Simulation summary

- Ga2AlAsSb2 (#119): RPBE cell volume 275.4 Å³, number of formula units Z 2, volume per atom 22.95 Å³
- In4Ga2SbAs5 (#25): r2SCAN meta-GGA unit cell volume 330.1 Å³, number of formula units Z 1, volume per atom 27.51 Å³
- Ge4Bi3SbSe10 (#6): DFT (PBEsol) volume of the unit cell 476.8 Å³, number of atoms in the cell 18
- Ta4Rh (I4/m): BEEF-vdW conventional cell volume (Z = 2) 174.5 Å³
- Si2CGe (Pmn21): DFT (PBEsol) unit cell volume 117.6 Å³, number of formula units Z 2, volume per atom 14.70 Å³
- Fe2CoPd (P4mm): DFT (PBEsol) cell volume (12 atoms) 144.9 Å³
- Sn8STe7 (#47): optB88-vdW unit cell volume 524.7 Å³, number of atoms in the cell 16, volume per atom 32.79 Å³
- Bi3SbSeTe5 (#8): r2SCAN+rVV10 cell volume 670.5 Å³, number of atoms in the cell 20
- CrAg5P (#123): DFT (PBEsol) (remark: not the ground state) volume of the conventional unit cell (Z = 1) 119.9 Å³
- NiGe (#216): DFT (PBEsol) cell volume V 144.1 Å³, number of formula units Z 4
- Ga4SbPBi2 (#82): MACE-MPA-0 (machine-learned potential) volume of the unit cell (16 atoms) 455.0 Å³, volume per atom 28.44 Å³
- Sc4Sb3Te (#65): r2SCAN+rVV10 volume of the unit cell 402.1 Å³, number of atoms in the cell 16